First-principles data

crystal	symmetry	theory	volume of the unit cell [Å³]	number of atoms in the cell
Cu2RuO4	P-1	r2SCAN	786.2	77